Calculated properties

| crystal | symmetry | method | remark | result |
|---|---|---|---|---|
| trigonal Bi$_{2}$Mg$_{6}$Al$_{3}$SbTe$_{6}$ | P31m | r²SCAN+rVV10 | - | unit cell volume (Z = 1) 585.0 Å³ |
| monoclinic SnMo$_{3}$SSe$_{7}$ | Pm | GFN1-xTB (tight binding) | doubtful: it relaxed to a cell whose proportions differ from the given one's by over 8% | unit cell volume 239.4 Å³; number of formula units Z 1; volume per atom 19.95 Å³ |
| MoTaNbC3 | I4mm | SevenNet-l3i5 (machine-learned potential) | - | volume of the conventional unit cell 132.7 Å³; number of atoms in the cell 12 |
| In5P4As | R3m | DFT-LDA | - | unit cell volume (hexagonal axes) 762.9 Å³; number of formula units Z 3 |